Within PET-OMat-S (machine-learned potential), Ni$_3$Cu$_3$Sn$_2$ in Pmm2 is found to have a volume of the conventional unit cell (8 atoms) of 108.7 Å³.

D03 Fe$_3$Ga was studied in OFR2, where its conventional cell volume (16 atoms) equals 185.0 Å³ and its volume per atom equals 11.56 Å³.

Within r2SCAN, ZnS in P3m1 is found to have a volume of the unit cell of 391.4 Å³, a number of formula units Z of 10 and a volume per atom of 19.57 Å³.

LuMoO$_4$ in P$\bar{1}$ was studied in r2SCANh, where its cell volume V (12 atoms) equals 149.5 Å³ and its volume per atom equals 12.46 Å³.

LaScTa2O8 in I-4, #82 was studied in SevenNet-l3i5 (machine-learned potential), where its unit-cell volume (24 atoms) equals 307.2 Å³.

Within r2SCAN, CaV$_2$O$_6$ in C2/m is found to have a conventional cell volume of 221.8 Å³, a number of formula units Z of 2 and a volume per atom of 12.32 Å³.

Within HSEsol, In$_2$Si in I4/mcm is found to have a unit cell volume (12 atoms) of 266.1 Å³ and a volume per atom of 22.18 Å³.

Ti$_3$C in R$\bar{3}$c was studied in PBEsol, where its cell volume (hexagonal axes) equals 336.2 Å³ and its number of atoms in the cell equals 24.